Calculated properties

compound; symmetry; system; functional; remark; result
PaLuO4; I4_1/amd; -; GGA-PBEsol; -; ΔE_f -3.75 eV per atom
SnGe2Te3; P3m1; -; evGW0; -; calculated electronic band gap 0.67 eV
diyttrium carbide (Y2C); R-3m; +3% uniaxial strain along [0001], other dimensions held; r²SCAN; without LO-TO splitting; highest-frequency Γ mode without LO–TO splitting 394 1/cm
Bi2Mg2Ca; P-3m1; at 4 GPa; GGA-PBEsol; without LO-TO splitting; highest-frequency Γ mode without LO–TO splitting 253 1/cm
Mn4La6P4O7; P-4m2; -; r²SCAN; -; "maximum local magnetic moment 3.72 μ_B; μ_0M_s 0.00 T; energy by which FM order is favored over the best competing order -553 meV per magnetic atom"
AlCuPt2; P4/mmm; -; GGA-PBEsol; -; ΔE_f -0.71 eV per atom
Co2Y2Br; P6_3/mmc; -; r²SCAN; -; "density 5.67 g cm⁻³; decomposition energy ΔE_d (compound minus competing phases) -1 meV atom⁻¹; atomization energy per atom 4.52 eV per atom; DOS at E_F 0.46 per eV per atom"
lithium oxide (Li2O); Fm-3m; -2% biaxial strain in the (001) plane; GW (G0W0 from PBEsol); -; calculated minimum direct energy gap 8.212 eV
MoCr3; Fm-3m; -; LAK; -; "electronic density of states near the Fermi level (within about 0.4 eV) 0.631 states/eV per atom; ΔE_mix vs. Im-3m Cr and Im-3m Mo 69.29 meV atom⁻¹"
SnCuPu; Pnma; -; r²SCAN; -; "density 10.63 g cm⁻³; decomposition energy ΔE_d (compound minus competing phases) -26 meV atom⁻¹; atomization energy per atom 3.89 eV per atom; DOS at E_F 0.48 per eV per atom"
VHf5Te2; I4/mcm; -; r²SCAN+rVV10; -; "density 11.98 g cm⁻³; decomposition energy ΔE_d (compound minus competing phases) 26 meV atom⁻¹; atomization energy per atom 5.84 eV per atom; DOS at E_F 0.51 per eV per atom"
VK2As2; Ibam; double counting: fixed, kelvin: 600; PBEsol+DMFT at 600 K with a fixed double counting; -; proportion of states on the magnetic ions at the poorer edge of the DMFT band gap, defined as 0 if the gap is absent or set by a broad band 0.0 %